Calculated properties

At the r2SCAN+rVV10 level, aluminum hafnium oxide glass (Hf/(Al+Hf) = 0.36) (remark: a learned potential made the glass; this method failed its lab check; its conductivities tend to be low) shows a Allen-Feldman thermal conductivity at 300 K of 0.961 W/(m K) and a thermal diffusivity at 300 K of 0.381 mm²/s. According to r2SCAN+rVV10, niobium aluminum lanthanum oxide glass (Al/(Nb+Al+La) = 0.35, La/(Nb+Al+La) = 0.28) (remark: a learned potential made the glass; this method failed its lab check; its conductivities tend to be low) has a Allen-Feldman thermal conductivity at 300 K of 0.798 W/(m K) and a thermal diffusivity at 300 K of 0.353 mm²/s. At the r2SCAN+rVV10 level, ITZO glass (Sn:In:Zn = 75:16:9) (remark: a learned potential made the glass; this method failed its lab check; its conductivities tend to be low) shows a Allen-Feldman thermal conductivity at 300 K of 0.818 W/(m K) and a thermal diffusivity at 300 K of 0.330 mm²/s. At the r2SCAN+rVV10 level, amorphous Ge26Ga8Te66 (remark: a learned potential made the glass; this method failed its lab check; its conductivities tend to be low) shows a Allen-Feldman thermal conductivity at 300 K of 0.131 W/(m K) and a thermal diffusivity at 300 K of 0.109 mm²/s.